Computed values

When RbTl(SO4)2 [R32, rhombohedral] is calculated with DFT-r2SCAN, the E_above_hull is 13 meV atom⁻¹, the crystal binding energy relative to isolated atoms is 4.12 eV atom⁻¹, the mass density is 4.46 g cm⁻³ and the SOC-corrected formation energy is -1.489 eV atom⁻¹.